We ran r2SCAN meta-GGA on cubic Sc3ZnS (Pm-3m, #221) and found that its lowest optical-branch frequency at the BZ center (negative for an imaginary mode) is 50.76 cm-1.